First-principles data

Crystal & Space group & System & Method & Remark & Result \\
\hline
cubic BAs & F-43m & Be on B's site next to interstitial H & HSE & shallow levels aren't counted & highest stable charge 0 e; lowest stable charge -2 e \\
trigonal Bi4GeS7 & #164 & - & r2SCAN+rVV10 & - & shear modulus 23.5 GPa; Young's modulus 58.4 GPa; Poisson ratio 0.24; density 6.26 g/cm³; hydrostatic bulk modulus 34.0 GPa; universal anisotropy index 1.6 \\
AsSF & P21/m & N on S's site & HSE & further charges may be stable & transition level above valence band (0/-1) 1.28 eV; transition level below conduction band (0/-1) 2.17 eV \\
orthorhombic AlPtCoRh & #47 & parallel magnetic moments & GGA-PBEsol & doubtful & largest spin moment on one atom 0.848 μB \\